Simulation summary

cadmoselite (cadmium selenide), uniaxially strained by +2.4% along [1-100]
functional: HSE
average transverse strain: -0.827 %

trigonal ScGaAl<sub>2</sub>N<sub>4</sub> [P3m1], uniaxially strained by -0.5% along [0001]
functional: r²SCAN
average transverse strain: 0.130 %